Calculated properties

With r²SCAN, we obtain for La2GeO4(CO3) (space group P-1, no. 2) a Fröhlich electron-phonon coupling parameter for holes of 6.70 and a mean longitudinal optical phonon energy of 54 meV.